monoclinic Zn2SnRb2Te4 [#12] was studied in PBEsol+U, where its directional harmonic mean hole mass ⟨1/mh*⟩⁻¹ equals 0.554 m_0.